{"formula": "tetragonal RbCdF2Cl", "sg": "P4mm, #99", "xc": "HSE06+BSE", "lowest direct exciton binding energy [eV]": 0.967, "589 nm refractive index with excitonic contributions included": 1.693}